SrMgCo(PO<sub>4</sub>)<sub>2</sub> [P-1]
functional: r2SCAN+U
u<sub>rms</sub>(Sr) along a at 298 K: 0.105 Å
rms displacement u<sub>rms</sub> of Sr along [010] at T = 298 K: 0.092 Å
r.m.s. amplitude of thermal vibration of Sr along the c-axis at T = 298 K: 0.087 Å
u<sub>rms</sub>(Mg) along a at 298 K: 0.078 Å
rms displacement u<sub>rms</sub> of Mg along [010] at T = 298 K: 0.146 Å
r.m.s. amplitude of thermal vibration of Mg along the c-axis at T = 298 K: 0.117 Å

Pt<sub>2</sub>In<sub>3</sub> [P-3m1]
functional: r2SCAN
r.m.s. amplitude of thermal vibration of Pt along the c-axis at T = 298 K: 0.081 Å
√⟨u_⊥c²⟩ of Pt at 298 K: 0.094 Å
r.m.s. amplitude of thermal vibration of In along the c-axis at T = 298 K: 0.086 Å
√⟨u_⊥c²⟩ of In at 298 K: 0.091 Å

KSi<sub>2</sub>N<sub>3</sub> [Cmc2<sub>1</sub>]
functional: r2SCAN
u<sub>rms</sub>(K) along a at 298 K: 0.071 Å
rms displacement u<sub>rms</sub> of K along [010] at T = 298 K: 0.074 Å
r.m.s. amplitude of thermal vibration of K along the c-axis at T = 298 K: 0.073 Å
u<sub>rms</sub>(Si) along a at 298 K: 0.049 Å
rms displacement u<sub>rms</sub> of Si along [010] at T = 298 K: 0.051 Å
r.m.s. amplitude of thermal vibration of Si along the c-axis at T = 298 K: 0.050 Å

Ca<sub>4</sub>NiO<sub>6</sub> [R-3c]
functional: r2SCAN+U
r.m.s. amplitude of thermal vibration of Ca along the c-axis at T = 298 K: 0.074 Å
√⟨u_⊥c²⟩ of Ca at 298 K: 0.077 Å
r.m.s. amplitude of thermal vibration of Ni along the c-axis at T = 298 K: 0.054 Å
√⟨u_⊥c²⟩ of Ni at 298 K: 0.056 Å
r.m.s. amplitude of thermal vibration of O along the c-axis at T = 298 K: 0.074 Å
√⟨u_⊥c²⟩ of O at 298 K: 0.079 Å

Ba<sub>2</sub>NdAlO<sub>5</sub> [P2<sub>1</sub>]
functional: r2SCAN
u<sub>rms</sub>(Ba) along a at 298 K: 0.100 Å
rms displacement u<sub>rms</sub> of Ba along [010] at T = 298 K: 0.121 Å
r.m.s. amplitude of thermal vibration of Ba along the c-axis at T = 298 K: 0.091 Å
u<sub>rms</sub>(Nd) along a at 298 K: 0.075 Å
rms displacement u<sub>rms</sub> of Nd along [010] at T = 298 K: 0.075 Å
r.m.s. amplitude of thermal vibration of Nd along the c-axis at T = 298 K: 0.076 Å

pirquitasite (AZTS) [I-4]
functional: r2SCAN
r.m.s. amplitude of thermal vibration of S along the c-axis at T = 298 K: 0.129 Å
√⟨u_⊥c²⟩ of S at 298 K: 0.119 Å

double perovskite Ca<sub>2</sub>FeTaO<sub>6</sub>
functional: r2SCAN+U
u<sub>rms</sub>(Ca) along a at 298 K: 0.081 Å
rms displacement u<sub>rms</sub> of Ca along [010] at T = 298 K: 0.080 Å
r.m.s. amplitude of thermal vibration of Ca along the c-axis at T = 298 K: 0.084 Å
u<sub>rms</sub>(Fe) along a at 298 K: 0.064 Å
rms displacement u<sub>rms</sub> of Fe along [010] at T = 298 K: 0.063 Å
r.m.s. amplitude of thermal vibration of Fe along the c-axis at T = 298 K: 0.062 Å

La<sub>6</sub>Cu<sub>6</sub>O<sub>17</sub> [P312]
functional: r2SCAN
r.m.s. amplitude of thermal vibration of La along the c-axis at T = 298 K: 0.085 Å
√⟨u_⊥c²⟩ of La at 298 K: 0.069 Å
r.m.s. amplitude of thermal vibration of Cu along the c-axis at T = 298 K: 0.067 Å
√⟨u_⊥c²⟩ of Cu at 298 K: 0.073 Å
r.m.s. amplitude of thermal vibration of O along the c-axis at T = 298 K: 0.093 Å
√⟨u_⊥c²⟩ of O at 298 K: 0.103 Å